formula  symmetry  functional  result
Fe3Co4PtNi4  No. 25  SevenNet-0 (machine-learned potential)  conventional cell volume 136.7 Å³; number of atoms in the cell 12
Nb3TaO8  No. 65  DFT-PBEsol  conventional cell volume (24 atoms) 279.9 Å³; volume per atom 11.66 Å³
KHgF3  Pm-3m  PET-MAD-S 1.6 (machine-learned potential)  cell volume V 92.20 Å³; number of atoms in the cell 5
Au (gold)  No. 225  EAM (force field)  cell volume 71.63 Å³; number of atoms in the cell 4